According to DFT-r2SCAN, orthorhombic BiCd2O2(AsO4) in Cmc21 has a mass per unit volume of 7.09 g/cm^3, a signed distance to the hull of all other phases (positive above) of -26 meV/atom and an atomisation energy per atom of 3.84 eV per atom.

According to DFT-r2SCAN, monoclinic KLiSi2O5 in P21 (gap: HSE06, wavelength: 589, thickness: 500) has a calculated Kane energy E_P of the lowest direct interband transition of 0.15 eV.

According to DFT-HSE06, LiMgSiPN4 in I-4 has a calculated band gap of 4.96 eV.

According to DFT-r2SCAN, UNiC2 in P4/nmm has a site magnetic moment (max.) of 1.01 μB, a saturation magnetization of 0.47 T and an absolute spin polarisation at the Fermi level of 38 %.

According to DFT-r2SCAN, orthorhombic cesium tribromide in Pnma has a net spin moment of 0.00 μ_B/atom.

According to DFT-r2SCAN, orthorhombic Cr3CAs in Cmcm has a site magnetic moment (max.) of 2.52 μB, a saturation magnetization of 0.55 T, an absolute spin polarisation at the Fermi level of 79 % and an energetic preference for ferromagnetism over the lowest-lying alternative ordering of -149 meV per magnetic atom.

At the r2SCAN+rVV10 level, hexagonal Mn2OsO3(OH)3 in P63cm (remark: the magnetic order is undecided) shows a net spin moment of 0.58 μ_B/atom.

According to DFT-PBE, HCC–Si–S–Si–F dimers at −1% strain has a strain and steric energy of 0.70 eV per dimer and an ionization energy of 4.48 eV.

According to DFT-r2SCAN, double perovskite strontium yttrium ruthenate has a mass per unit volume of 5.60 g/cm^3, a signed distance to the hull of all other phases (positive above) of -25 meV/atom and an atomisation energy per atom of 5.84 eV per atom.

At the PBEsol+DMFT at 600 K with a fixed double counting, paramagnetic level, tetragonal Ba3Ti2O6 in I4/mmm (double counting: fixed, kelvin: 600) shows a calculated paramagnetic-phase band gap from dynamical mean-field theory of 0.0 eV, a DMFT mass renormalization of 1.6, a Sommerfeld coefficient γ per formula unit from DMFT of 29.2 mJ/(mol K²), a largest long-lived local moment of the paramagnet along a single axis from dynamical mean-field theory of 0.4 μB and a max. local √⟨m_z²⟩ (DMFT) of 1.35 μB.

At the DFT-HSE06 level, triclinic TlTaBr5Cl3 in P1 shows a calculated band gap of 2.82 eV.

At the DFT-r2SCAN level, rhombohedral Ga5InN6 in R3 shows a cell volume per atom of 12.1 Å³ per atom.